Calculated properties

Within HSEsol, tetragonal ZnIn2SnP4 (I-42m, No. 121) is found to have a unit cell volume (Z = 2) of 377.4 Å³.
monoclinic Ti3W2ReSi12 (P2, No. 3) was studied in r²SCAN, where its unit cell volume equals 242.8 Å³, its number of atoms in the cell equals 18 and its volume per atom equals 13.49 Å³.
Within r²SCAN, YCr2SiC (Cmcm) is found to have a unit cell volume of 296.8 Å³, a number of formula units Z of 4 and a volume per atom of 14.84 Å³.
Within PET-OMAD-S (machine-learned potential), monoclinic KHSe (Cc, No. 9) is found to have a unit cell volume (Z = 4) of 402.4 Å³.
Ba4Sm4Zn4Mn2Fe2O21 (P-4m2) was studied in r2SCANh, where its unit cell volume equals 468.1 Å³ and its number of atoms in the cell equals 37.
Within r²SCAN, TbCuO2 (R-3m) is found to have a unit cell volume (hexagonal axes) of 186.5 Å³ and a number of formula units Z of 3.
Within r²SCAN, rhombohedral Ta2GaC (R-3m, No. 166) is found to have a unit cell volume (hexagonal axes) of 172.4 Å³ and a number of atoms in the cell of 12.
Within PBE, ZrTiO4 (Pmn21) is found to have a unit cell volume of 142.5 Å³ and a number of atoms in the cell of 12.
tetragonal NbO2 (I41/amd, No. 141) was studied in MACE-MPA-0 (machine-learned potential), where its unit cell volume equals 154.0 Å³, its number of atoms in the cell equals 12 and its volume per atom equals 12.84 Å³.
monoclinic In2Te3Se2 (C2/m, No. 12) was studied in r2SCAN+rVV10, where its unit cell volume (14 atoms) equals 446.3 Å³ and its volume per atom equals 31.88 Å³.
cubic AuO2 (Fd-3m, No. 227) was studied in MACE-MPA-0 (machine-learned potential), where its unit cell volume equals 781.0 Å³ and its number of formula units Z equals 16.
Within r²SCAN, rhombohedral YScMg2Au4 (R-3m, No. 166) is found to have a unit cell volume (hexagonal axes) of 467.0 Å³ and a number of formula units Z of 3.
rhombohedral Ge6SiC (R3m, No. 160) was studied in HSE06, where its unit cell volume (hexagonal axes, 24 atoms) equals 473.2 Å³ and its volume per atom equals 19.72 Å³.
W35C37 (P3m1) was studied in r²SCAN, where its unit cell volume (Z = 1) equals 748.1 Å³ and its volume per atom equals 10.39 Å³.
cubic ZnSc2O4 (Fd-3m, No. 227) was studied in HSE06, where its unit cell volume equals 666.4 Å³ and its number of formula units Z equals 8.
trigonal TiNb3O8 (P-3m1, No. 164) was studied in r2SCAN+D3(BJ), where its unit cell volume equals 149.0 Å³ and its number of formula units Z equals 1.
monoclinic BiMnFeCmO6 (P21, No. 4) was studied in r2SCAN+U, where its unit cell volume (20 atoms) equals 235.6 Å³.
Within vdW-DF-cx, cubic Rb2KIrO6 (Fm-3m, No. 225) is found to have a unit cell volume of 692.3 Å³, a number of atoms in the cell of 40 and a volume per atom of 17.31 Å³.
La3AlC (Pm-3m) was studied in N12-SX, where its unit cell volume (Z = 1) equals 143.7 Å³.
Within rVV10, monoclinic SnCl2 (C2/m, No. 12) is found to have a unit cell volume of 499.1 Å³ and a number of formula units Z of 6.
Within LDA, orthorhombic MoPt (Pmma, No. 51) is found to have a unit cell volume (Z = 2) of 58.58 Å³.
Mo4InSe8 (F-43m) was studied in MACE-MPA-0 (machine-learned potential), where its unit cell volume equals 1135 Å³ and its number of atoms in the cell equals 52.
Within r²SCAN, orthorhombic Ti2V2CN3 (Cmmm, No. 65) is found to have a unit cell volume of 147.4 Å³, a number of atoms in the cell of 16 and a volume per atom of 9.211 Å³.
cubic Ba2SbI (Fm-3m, No. 225) was studied in HSEsol, where its unit cell volume (16 atoms) equals 595.7 Å³.
Within PBE, monoclinic Cs2CdI4 (P21/m, No. 11) is found to have a unit cell volume (Z = 2) of 759.5 Å³ and a volume per atom of 54.25 Å³.
rutile VO2 (P42/mnm) was studied in PBE, where its unit cell volume (6 atoms) equals 59.85 Å³.
Within r²SCAN, tetragonal La2Ni4AlSi3 (P-4m2, No. 115) is found to have a unit cell volume of 163.6 Å³ and a number of formula units Z of 1.
monoclinic Ag3Pd2Sn (C2, No. 5) was studied in HISS+SOC, where its unit cell volume equals 205.8 Å³, its number of formula units Z equals 2 and its volume per atom equals 17.15 Å³.
Within r²SCAN, hexagonal Sc3B4O (P63/mmc, No. 194) is found to have a unit cell volume (16 atoms) of 164.2 Å³.
triclinic C14H13IN2O3 (P-1, No. 2) was studied in r2SCAN+rVV10, where its unit cell volume equals 667.9 Å³ and its number of formula units Z equals 2.
Within PET-MAD-S 1.6 (machine-learned potential), hexagonal ScPd6In2 (P-62m, No. 189) is found to have a unit cell volume (9 atoms) of 150.7 Å³.
HfZrAg (P4/nmm) was studied in PBEsol, where its unit cell volume equals 121.2 Å³, its number of atoms in the cell equals 6 and its volume per atom equals 20.19 Å³.